Simulation summary

DFT (r2SCAN) gives InGaPAs (#24) a volume of the unit cell of 385.6 Å³ and a number of atoms in the cell of 16. DFT (PBEsol) gives Pd2TeSeS2 (#4) a conventional cell volume of 247.2 Å³ and a number of formula units Z of 2. MACE-MPA-0 (machine-learned potential) predicts that magnesium scandium zirconium oxide (MgSc2ZrO6) (#14) has a unit-cell volume of 228.8 Å³ and a number of atoms in the cell of 20. DFT (r2SCAN) predicts that the Lu-Ni-Pb compound LuNiPb (#186) has a unit cell volume (6 atoms) of 123.4 Å³ and a volume per atom of 20.56 Å³.